Simulation summary

Crystal, Space group, System, Theory, Remark, Result
hexagonal Al2CN2O2, "P6_3/mmc, hexagonal", -, GGA-PBEsol, -, "average ε∞ 3.441; n_avg (long-wavelength limit, mean over directions) 1.855; optical birefringence (extraordinary minus ordinary) 0.212"
Cs2CrI2Cl2, Cmce, -, r2SCAN+U+rVV10, -, spontaneous magnetization 0.18 T
triclinic SrAg2BiF8, "P-1, triclinic", "neutral interstitial Ag (Ag_i), 36-atom cell", GGA-PBEsol, "doubtful: the average over energy may be far from the value at the Fermi level itself, and can even change the other way", density of states N(E) averaged over approximately EF ± 0.4 eV 0.513 states/eV per atom
tetragonal Ru2Zn2Ge, "P4/mbm, tetragonal", -, r²SCAN, -, orbital-resolved DOS at EF for Ru 4d (eV⁻¹ per Ru atom) 1.18; orbital-resolved DOS at EF for Zn 3d (eV⁻¹ per Zn atom) 0.017; orbital-resolved DOS at EF for Ge 4s (eV⁻¹ per Ge atom) 0.012; orbital-resolved DOS at EF for Ge 4p (eV⁻¹ per Ge atom) 0.091
HfNiSn half-Heusler, -, -, r2SCANh, -, theoretical Eg^dir 1.78 eV
ZrSe2S, P21/m, -, r2SCAN+rVV10, -, electric field gradient Vzz at Zr 0.86 ×10²¹ V/m²; Zr quadrupolar asymmetry parameter ηQ 0.03; absolute value of eQV_zz/h at the zirconium nucleus 3.65 MHz; highest ν_NQR(Zr) 1.10 MHz; electric field gradient Vzz at S 20.7 ×10²¹ V/m²; S quadrupolar asymmetry parameter ηQ 0.10
tetragonal Fr2CuMnCl6, "I4/mmm, tetragonal", -, r2SCAN+U+rVV10 shifted to the HSE06 gap, -, ordinary refractive index at 589 nm 3.07; RI at 589 nm (along c) 2.01
Rb2CoH5, P4/mmm, -, r²SCAN, -, effective hole mass parallel to the ab plane 36 mₑ; hole mass parallel to the c-axis 13 mₑ
Sr2LaTa3O11, Immm, electrons, r2SCAN+SOC, -, largest ratio of power factor to scattering time at room temperature 11 ×10¹⁰ W/(m K² s); largest ratio of power factor to scattering time at 600 K 23 ×10¹⁰ W/(m K² s); largest ratio of power factor to scattering time at 900 K 35 ×10¹⁰ W/(m K² s)
Sc2CrS4, C2/m, -, HSE, -, maximum spin magnetic moment on a single atom 3.587 μ_B
orthorhombic Ba4AsPO, "Cmcm, orthorhombic", -, r2SCAN+SOC, -, spin-orbit-induced spin splitting in the valence band 0.00 meV; VB spin-splitting coefficient α 0.00 eV Å; spin-orbit-induced spin splitting in the conduction band 0.00 meV; spin-splitting coefficient αCB 0.00 eV Å
"orthorhombic CsS (101) deposited on α-CdP2 (110), coincidence cell 3", -, -, r2SCAN+rVV10, -, ideal work of separation (W_sep) 0.532 J m⁻²; shortest distance across the interface 2.61 Å; dipole potential step across the interface -2.82 eV